Calculated properties

tetragonal ZrCuAl2 (P4/mmm) was studied in DFT (PBEsol), where its bulk modulus B0 equals 120 GPa.

orthorhombic TaRu6Ga5 (Cmmm) was studied in r2SCAN meta-GGA, where its mean Ta Bader volume equals 12.1 Å³, its mean Ru Bader volume equals 16.4 Å³ and its mean Ga Bader volume equals 11.1 Å³.

Within r2SCAN+U, NASICON-type Na3Fe2(PO4)3 (C2/c) is found to have a formation energy of -2.35 eV atom⁻¹.

Within r2SCAN meta-GGA, MgZr2As2 (P4/mbm) is found to have a g(EF) of 0.29 per eV per atom.

orthorhombic ZrRhPtAu (Pmmm) was studied in r2SCAN meta-GGA, where its Pt–Au nearest-neighbor distance equals 2.79 Å and its Zr–Rh nearest-neighbor distance equals 2.79 Å.

cubic RhIrCuSi (F-43m) was studied in r2SCAN meta-GGA, where its bare plasma frequency ωpl equals 5.89 eV, its rms Fermi velocity ⟨v_F²⟩^(1/2) equals 7.45 ×10⁵ m/s and its interconnect figure of merit ρλ equals 11.1 ×10⁻¹⁶ Ω m².

N on O's site in Mg3TeO6 (R3) (site 9b at 0.04 0.7 0.77) was studied in r2SCAN with HSE06 band edges, where its PL FWHM (300 K, hole capture, initial charge -1) equals 0.69 eV.

Within r2SCAN+rVV10, LiFeI4 (P2/m) (spins alternating (010) planes) is found to have a net magnetization of 0.00 Bohr magnetons per atom.

tetragonal TiCuAu (I4mm) was studied in r2SCAN meta-GGA, where its largest sphere-integrated spin magnetic moment equals 0.58 Bohr magnetons.

Cs4CdAs2 (R-3m) was studied in BLYP+D3(BJ), where its Debye temperature derived from elastic moduli equals 109.1 K.

Within r2SCAN meta-GGA, YRh2Pt (R-3m) is found to have a 4d-projected local density of states at the Fermi level per eV per yttrium atom of 0.17, a 4d-projected local density of states at the Fermi level per eV per rhodium atom of 0.59 and a 5d-projected local density of states at the Fermi level per eV per platinum atom of 0.28.

Within r2SCAN meta-GGA, hexagonal RaAl(BO3)F2 (P63/m) is found to have a calculated minimum direct band gap of 6.89 eV and a calculated Eg (with SOC) of 6.65 eV.